r²SCAN+rVV10 predicts that tetragonal CsAuI3 perovskite (I4/mmm) (remark: or more) has a heaviest principal electron mass of 50 m_0 and a max(m_e*, m_h*) over all directions of 50 m_0.
r2SCAN predicts that BeAlWN3 (P3m1, No. 156) (remark: or more) has a heaviest principal electron mass of 50 m_0.
r²SCAN+D4 gives WMo3Se2S6 (P-6m2, No. 187) (remark: or more) a heaviest principal electron mass of 50 m_0.
r2SCAN predicts that Aurivillius-phase SrBi2Ta2O9 (Cmc21) (remark: or more) has a heaviest principal electron mass of 50 m_0.
r²SCAN+D4 gives BiI2Br (Immm) (remark: or more) a heaviest principal electron mass of 50 m_0.
r2SCAN gives CaGeI4 (Pmma, No. 51) (remark: or more) a heaviest principal electron mass of 50 m_0.
r2SCAN predicts that Ba16Re6O37 (C2/m, No. 12) (remark: or more) has a heaviest principal electron mass of 50 m_0 and a m_h* along the heaviest direction of 50 m_0.
r²SCAN+D4 gives Ge2Te3I4 (R-3m) (remark: or more) a heaviest principal electron mass of 50 m_0 and a m_h* along the heaviest direction of 50 m_0.